{"formula": "Pb2SiC", "sg": "R3m", "case": "at 1.5 GPa", "xc": "GAM", "density of states N(E) averaged over approximately EF ± 0.2 eV [states/eV per atom]": 0.292}
{"formula": "tetragonal Pd-In compound Pd8In", "sg": "I4/mmm, No. 139", "xc": "rSCAN", "density of states N(E) averaged over approximately EF ± 0.2 eV [states/eV per atom]": 1.105}